DFT results

compound, space group, theory, remark, result
NiCo₂Ge₃, Pnma, r²SCAN, -, total magnetic moment per formula unit 0.00 μB
FeMgCa₂Si₄O₁₂, C2, r2SCAN+U, -, net magnetic moment 0.00 μB/formula unit
TlAsO4, I41/a, r2SCAN+rVV10, -, net magnetic moment 0.00 μB/formula unit
Fe13Sn3, Pm-3m, GGA-PBEsol, -, total spin moment 28.53 μB/formula unit
Bi₂GeO₅, Cmc2₁, r²SCAN, -, total spin moment 0.00 μB/formula unit
Nb₃Zr₂N₆, P6₃/mcm, r²SCAN, -, net moment 0.00 μB/formula unit
Ga₅Pt₂La, Immm, r²SCAN, -, magnetic moment 0.00 μB per formula unit
TiAl3O6, R3, r²SCAN, another spin order may be lower, magnetic moment 1.0 μB/formula unit
Cu2O2F, C2/c, r²SCAN, -, magnetic moment per formula unit 0.00 μB
UPaK₂Se₄, P2/m, r2SCAN+rVV10, -, net magnetic moment 0.00 μB per formula unit
K2AgCuF6, R3, r²SCAN, the magnetic order is undecided, net magnetic moment 2.0 μB/formula unit
V₉Mg₃O₁₆, P4̄m2, r²SCAN, the magnetic order is undecided, net magnetic moment 1.00 μB per formula unit
ZrTi4N2, R-3m, r2SCAN+D4, the magnetic order is undecided, magnetic moment 0.70 μB/formula unit
Ru₂Cr, C2/m, r²SCAN, -, magnetic moment 0.00 μB/formula unit
KSrIrWO6, F-43m, r2SCAN+U, -, magnetic moment 0.00 μB/formula unit
NiCoFe, P3m1, GGA-PBEsol, another spin order may be lower, total spin moment 5.00 μB per formula unit